DFT results

compound, symmetry, theory, remark, result
Cs2AgNbSe4, Fddd, r²SCAN+rVV10, -, cell volume V (Z = 8) 2210 Å³
Pt4ZrSc, F-43m, DFT-PBE, -, cell volume V 424.2 Å³; number of atoms in the cell 24; volume per atom 17.68 Å³
RbCsO, Pmn21, DFT-r2SCAN, -, cell volume V 173.3 Å³; number of formula units Z 2; volume per atom 28.89 Å³
BaKAs, F-43m, MACE-MPA-0 (machine-learned potential), -, cell volume V (12 atoms) 475.0 Å³; volume per atom 39.58 Å³
NiRuGeSi, P21/m, PET-OMat-S (machine-learned potential), -, cell volume V 109.8 Å³; number of atoms in the cell 8
In4GaAlN6, P3m1, DFT-PBEsol, -, cell volume V (Z = 1) 167.2 Å³
alpha-Sn, Fd-3m, rev-vdW-DF2, -, cell volume V 299.3 Å³; number of atoms in the cell 8
SnNb2Ta, P42/mmc, DFT-r2SCAN, -, cell volume V 148.9 Å³; number of atoms in the cell 8
Co4Pd4PtRu4, I4/m, DFT-r2SCAN, doubtful, cell volume V 352.5 Å³; number of formula units Z 2; volume per atom 13.56 Å³
ZrSnBr6, C2/m, PET-OMat-S+D3(BJ) (machine-learned potential), -, cell volume V (Z = 2) 526.8 Å³
CuNi7, P-6m2, DFT-PBE, -, cell volume V 88.24 Å³; number of atoms in the cell 8
SnBa2SeS6, Pmn21, DFT-PBEsol, -, cell volume V (20 atoms) 488.5 Å³
ordered Cd0.125Zn0.875S0.75Te0.25, P3m1, Stillinger-Weber (force field), -, cell volume V 363.7 Å³; number of atoms in the cell 16; volume per atom 22.73 Å³
CuCaSr, P-62m, DFT-r2SCAN, -, cell volume V (9 atoms) 283.8 Å³
Ag4Mg2CaSr, Pmm2, PET-OMat-S (machine-learned potential), -, cell volume V 199.7 Å³; number of formula units Z 1
MgAl2Se4, R-3m, r²SCAN+rVV10, -, "cell volume V (hexagonal axes, Z = 3) 502.9 Å³"